[DFT-r2SCAN] silver bismuth tungstate(130) surface (space group C2/m): surface energy = 0.43 J/m²
[DFT-r2SCAN] Mg₂Ga₄Sn(100) surface (space group I4/mmm): surface energy = 0.74 J/m²
[r²SCAN+U] orthorhombic holmium orthoferrite(121) surface, outermost layer O, subsurface 2 O, O and O: surface energy = 1.39 J/m²
[DFT-r2SCAN] BaAl₂Ge₂(101) surface (space group I4/mmm), outermost layer Ge, subsurface Al: surface energy = 0.74 J/m²
[DFT-r2SCAN] PbSn₂O₆(101̄1) surface (space group P321): surface energy = 1.28 J/m²
[r²SCAN+rVV10] RhSbSe(100) surface (space group P2₁3): surface energy = 1.23 J/m²
[r²SCAN+rVV10] Ni2Ge3O8 (space group C2/m), (100) surface, 4.7 Å film (remark: doubtful: it includes the strain energy of another functional's geometry): surface energy = 0.85 J/m²
[DFT-r2SCAN] ordered Cd₀.₈Hg₀.₂Te(010) surface (space group Cm), t_film = 4.6 Å: surface energy = 0.21 J/m²
[DFT-r2SCAN] A15 iron(001) surface, t_film = 11.6 Å: surface energy = 2.41 J/m² [experiment: Fe (Im-3m): mean surface energy 2.1 J/m² (generally measured just below the melting point)]
[CHGNet 0.3.0 (machine-learned potential)] Ca₂Rh(111) surface (space group Fm3̄m), t_film = 15.7 Å: surface energy = 0.46 J/m²
[DFT-r2SCAN] Pd₂NbAl(001) surface (space group P4/mmm): surface energy = 2.01 J/m²
[r²SCAN+rVV10] YBiTe3 (space group R3m), (0001) surface: surface energy = 0.18 J/m²